DFT results

r2SCAN meta-GGA gives Mg2Si2P3Sb [C2] (on the lattice of Mg2Si2P3As) a calculated VBM–CBM gap of 1.10 eV.
r2SCAN meta-GGA predicts that tetragonal CuBaAsF [P4/nmm] has a modulus of rigidity of 31.2 GPa, an E of 80.1 GPa, a transverse contraction ratio of 0.28, a ρ of 5.99 g/cm^3, a bulk modulus −V(∂P/∂V) of 61.5 GPa and an elastic anisotropy index Aᵁ of 0.64.